Calculated properties

[r2SCAN] YRu2IrC in P4/mmm: (ρλ)_max (worst transport axis) = 17.6 ×10⁻¹⁶ Ω m²
[r2SCAN] Sr5Cu2Ga in I4/mcm, tetragonal: (ρλ)_max (worst transport axis) = 38.2 ×10⁻¹⁶ Ω m², spin polarization P of the electric current = 10 %
[r2SCAN] Ho5Ni2In4 in Pbam, orthorhombic: (ρλ)_max (worst transport axis) = 49.5 ×10⁻¹⁶ Ω m²
[r2SCAN] Ba2Pt3ZnSi4 in P-4m2, tetragonal: (ρλ)_max (worst transport axis) = 27.7 ×10⁻¹⁶ Ω m²
[r2SCAN] CaHf4N5 in R-3m, rhombohedral: (ρλ)_max (worst transport axis) = 36.4 ×10⁻¹⁶ Ω m²
[r2SCAN] Mg3Rh2PtZn3 in P-62m, hexagonal: (ρλ)_max (worst transport axis) = 16.2 ×10⁻¹⁶ Ω m²
[r2SCAN] La3Au8Ga3 in C2/m: (ρλ)_max (worst transport axis) = 33.1 ×10⁻¹⁶ Ω m²
[r2SCAN] Co4Si in I4/m, tetragonal: (ρλ)_max (worst transport axis) = 8.97 ×10⁻¹⁶ Ω m², spin polarization P of the electric current = 71 %
[r2SCAN] Pd2ZnBi in P4/mmm, tetragonal: (ρλ)_max (worst transport axis) = 16.2 ×10⁻¹⁶ Ω m²
[r2SCAN] CeNiIn in P-62m: (ρλ)_max (worst transport axis) = 62.8 ×10⁻¹⁶ Ω m²
[r2SCAN] La2IrAgAu in P4/nmm, tetragonal: (ρλ)_max (worst transport axis) = 35.0 ×10⁻¹⁶ Ω m²
[r2SCAN] Ni2Al9 in P2_1/c, monoclinic: (ρλ)_max (worst transport axis) = 17.3 ×10⁻¹⁶ Ω m²
[r2SCAN] Mg2Pd6Au in P4_2/mnm, tetragonal: (ρλ)_max (worst transport axis) = 30.7 ×10⁻¹⁶ Ω m²
[r2SCAN] La3Ru2Zn9 in Immm, orthorhombic: (ρλ)_max (worst transport axis) = 21.8 ×10⁻¹⁶ Ω m²
[r2SCAN] AuSi in Cmcm, orthorhombic: (ρλ)_max (worst transport axis) = 347 ×10⁻¹⁶ Ω m²
[r2SCAN] CaNi2Pt in R-3m, rhombohedral: (ρλ)_max (worst transport axis) = 19.3 ×10⁻¹⁶ Ω m², spin polarization P of the electric current = 15 %